Calculated properties

[r²SCAN] PuPdAs [#194]: conventional cell volume = 125.8 Å³, number of formula units Z = 2
[PBEsol] Fe5PtPd4 [#123]: unit cell volume = 132.5 Å³, number of formula units Z = 1, volume per atom = 13.25 Å³
[PBE] B1 scandium nitride: unit-cell volume (Z = 4) = 91.74 Å³
[r²SCAN] AlF3 [Pm-3m]: unit cell volume (Z = 1) = 46.48 Å³
[r²SCAN] CuAl2S4 [#227]: conventional cell volume (Z = 8) = 970.5 Å³, volume per atom = 17.33 Å³
[r²SCAN] La3Cu4P4O2 [#139]: cell volume (26 atoms) = 439.4 Å³
[r²SCAN] Mn2Ag [I4/mmm] (remark: not the ground state): unit cell volume (Z = 2) = 95.11 Å³
[r²SCAN] NaAlH2 [#12]: volume of the unit cell = 285.4 Å³, number of formula units Z = 4
[r2SCAN+rVV10] Tb2Se2S [#71]: unit cell volume = 277.7 Å³, number of atoms in the cell = 10
[PET-MAD-S 1.6 (machine-learned potential)] Fr2Na3Br5 [C2/m]: cell volume = 723.8 Å³, number of formula units Z = 2
[HSE06] BeAg2SnTeS3 [#1]: unit cell volume (8 atoms) = 186.5 Å³
[vdW-DF2] V3C2Si [#194]: unit cell volume (12 atoms) = 134.4 Å³
[PBEsol] marcasite-type iron diselenide [#58]: cell volume = 95.49 Å³, number of atoms in the cell = 6
[PBEsol+D3(BJ)] vacancy-ordered double perovskite rubidium hexachlorostannate: volume of the unit cell = 949.8 Å³, number of atoms in the cell = 36, volume per atom = 26.38 Å³
[HSE06] BaNa2GeSSe3 [#1]: volume of the unit cell (Z = 2) = 423.6 Å³
[MACE-MPA-0 (machine-learned potential)] Cu2In2HfSnO8 [#44]: unit cell volume = 372.9 Å³, number of formula units Z = 2
[r²SCAN] GeCdSn2SbAs3 [Cm]: cell volume = 471.3 Å³, number of atoms in the cell = 16, volume per atom = 29.46 Å³
[r²SCAN] SrMo2O6 [#225]: volume of the unit cell (Z = 4) = 465.5 Å³, volume per atom = 12.93 Å³
[optB88-vdW] CaPdZn [#74]: conventional cell volume = 231.4 Å³, number of atoms in the cell = 12
[PBEsol] PbTiO3 (lead titanate) [#160]: unit cell volume (hexagonal axes) = 185.1 Å³, number of atoms in the cell = 15
[LDA] Ba2CaAl2As4 [#12]: conventional cell volume (Z = 2) = 457.3 Å³
[PBE] ReO3-type tungsten trioxide: unit cell volume (4 atoms) = 55.20 Å³, volume per atom = 13.80 Å³
[r2SCAN+U] Mn5O8 [#166]: cell volume (hexagonal axes, 39 atoms) = 541.3 Å³
[r²SCAN] Mn2Co4Ga [#194]: cell volume V = 169.8 Å³, number of formula units Z = 2, volume per atom = 12.13 Å³
[MACE-MPA-0 (machine-learned potential)] Zr2N2O [Pm]: conventional cell volume (Z = 4) = 231.6 Å³
[HISS] TaMo2Mn [#71]: volume of the conventional unit cell (8 atoms) = 119.1 Å³
[r²SCAN] titanite-type CaSi2O5: unit cell volume (32 atoms) = 322.4 Å³
[r2SCANh] Ag2MgSiS4 [I-42m]: cell volume = 346.7 Å³, number of formula units Z = 2, volume per atom = 21.67 Å³
[MACE-MPA-0 (machine-learned potential)] V2W [P63/mmc]: cell volume (12 atoms) = 171.0 Å³, volume per atom = 14.25 Å³
[r2SCAN+rVV10] Rb2Ga12Se13 [#174]: conventional cell volume = 1606 Å³, number of atoms in the cell = 54, volume per atom = 29.74 Å³
[rev-vdW-DF2] TiHf2S3Se3 [#146]: unit cell volume (hexagonal axes, 27 atoms) = 603.4 Å³
[r²SCAN] MgHf2In [#225]: unit cell volume (16 atoms) = 336.0 Å³, volume per atom = 21.00 Å³